Calculations on PtAgIn4 in P4/mmm with r2SCAN meta-GGA yield an average net Bader charge per Pt atom of -1.31 e, an average net Bader charge per Ag atom of -0.65 e and an average net Bader charge per In atom of 0.49 e.
Calculations on Pd₅AlI₂ in I4/mmm, #139 with r²SCAN+rVV10 yield an average net Bader charge per Pd atom of -0.33 e, an average net Bader charge per Al atom of 1.85 e and an average net Bader charge per I atom of -0.11 e.
Calculations on B2 caesium auride with r2SCAN meta-GGA yield an average net Bader charge per Cs atom of 0.77 e and an average net Bader charge per Au atom of -0.77 e.
Calculations on Ca2RhCu3Ga4 in P-4m2 with r2SCAN meta-GGA yield an average net Bader charge per Ca atom of 1.40 e, an average net Bader charge per Rh atom of -0.83 e, an average net Bader charge per Cu atom of -0.51 e and an average net Bader charge per Ga atom of -0.11 e.
With r2SCAN meta-GGA, we obtain for La2Pt3 in Immm an average net Bader charge per La atom of 1.59 e and an average net Bader charge per Pt atom of -1.06 e.
Calculations on BaErF₅ in C2/c, #15 with r2SCAN meta-GGA yield an average net Bader charge per Ba atom of 1.74 e, an average net Bader charge per Er atom of 2.38 e and an average net Bader charge per F atom of -0.82 e.
Calculations on CoHf₃S₆ in R-3, #148 with r2SCAN meta-GGA yield an average net Bader charge per Co atom of 0.74 e, an average net Bader charge per Hf atom of 2.11 e and an average net Bader charge per S atom of -1.18 e.
With r2SCAN meta-GGA, we obtain for NbFeRh₁₄ in P4/mmm, #123 an average net Bader charge per Nb atom of 1.48 e, an average net Bader charge per Fe atom of 0.79 e and an average net Bader charge per Rh atom of -0.16 e.
Calculations on Sc₂Mo₄Ga₃C₃ in C2/c, #15 with r2SCAN meta-GGA yield an average net Bader charge per Sc atom of 1.59 e, an average net Bader charge per Mo atom of 0.84 e, an average net Bader charge per Ga atom of -0.58 e and an average net Bader charge per C atom of -1.60 e.
With r2SCAN meta-GGA, we obtain for Rh3B in Cmcm an average net Bader charge per Rh atom of -0.08 e and an average net Bader charge per B atom of 0.23 e.
Calculations on BaMo(AsO₄)₂ in P-3, #147 with r²SCAN+U yield an average net Bader charge per Ba atom of 1.70 e, an average net Bader charge per Mo atom of 2.48 e, an average net Bader charge per As atom of 2.82 e and an average net Bader charge per O atom of -1.23 e.
With r2SCAN meta-GGA, we obtain for LaScPd₆ in P4/mmm, #123 an average net Bader charge per La atom of 1.45 e, an average net Bader charge per Sc atom of 1.67 e and an average net Bader charge per Pd atom of -0.52 e.
Calculations on GaCrRuO6 in P42nm with r²SCAN+U yield an average net Bader charge per Ga atom of 2.05 e, an average net Bader charge per Cr atom of 2.09 e, an average net Bader charge per Ru atom of 2.21 e and an average net Bader charge per O atom of -1.06 e.
With r2SCAN meta-GGA, we obtain for TiSnSe in P4/nmm, #129 an average net Bader charge per Ti atom of 1.45 e, an average net Bader charge per Sn atom of -0.39 e and an average net Bader charge per Se atom of -1.06 e.
With r2SCAN meta-GGA, we obtain for IrPS in P2₁3, #198 an average net Bader charge per Ir atom of 0.20 e, an average net Bader charge per P atom of 0.34 e and an average net Bader charge per S atom of -0.53 e.
Calculations on C₁₀H₁₄B₂Cl₄CuN₂O₄ in P-1, #2 with r²SCAN+rVV10 yield an average net Bader charge per Cl atom of -0.65 e.
With r2SCAN meta-GGA, we obtain for Pt₂AuZn₃ in P4/mmm, #123 an average net Bader charge per Pt atom of -0.70 e, an average net Bader charge per Au atom of -0.51 e and an average net Bader charge per Zn atom of 0.64 e.
With r2SCAN meta-GGA, we obtain for MgHf₅Zn₆ in Immm, #71 an average net Bader charge per Mg atom of 1.57 e, an average net Bader charge per Hf atom of 1.07 e and an average net Bader charge per Zn atom of -1.15 e.
With r2SCAN meta-GGA, we obtain for Ho3Ni6Si2 in Im-3m an average net Bader charge per Ho atom of 1.39 e, an average net Bader charge per Ni atom of -0.53 e and an average net Bader charge per Si atom of -0.42 e.
Calculations on CaMgGa in Pmmn, #59 with r2SCAN meta-GGA yield an average net Bader charge per Ca atom of 1.33 e, an average net Bader charge per Mg atom of 1.32 e and an average net Bader charge per Ga atom of -2.66 e.
With r2SCAN meta-GGA, we obtain for Sc₅Sb in Cmmm, #65 an average net Bader charge per Sb atom of -2.20 e.
With r2SCAN meta-GGA, we obtain for CuAu12Zn7 in R-3 an average net Bader charge per Cu atom of 0.31 e, an average net Bader charge per Au atom of -0.40 e and an average net Bader charge per Zn atom of 0.63 e.
With r²SCAN+U+rVV10, we obtain for C₁₂H₁₈MnO₁₄S₂ in P-1, #2 an average net Bader charge per Mn atom of 1.62 e, an average net Bader charge per H atom of 0.53 e, an average net Bader charge per C atom of 0.49 e, an average net Bader charge per O atom of -1.27 e and an average net Bader charge per S atom of 0.34 e.
With r2SCAN meta-GGA, we obtain for Fe₂WSi in P4/mmm, #123 an average net Bader charge per Fe atom of -0.13 e, an average net Bader charge per W atom of 0.31 e and an average net Bader charge per Si atom of -0.06 e.